DFT results

Formula; Space group; Case; Method; 300 K Seebeck coefficient when doped to 1e+18 carriers per cubic centimeter [μV K⁻¹]; 300 K Seebeck coefficient when doped to 1e+19 carriers per cubic centimeter [μV K⁻¹]; 300 K Seebeck coefficient when doped to 1e+20 carriers per cubic centimeter [μV K⁻¹]
KNaGeO3; Pna21; electrons; HSE06 + SOC; -386; -197; -60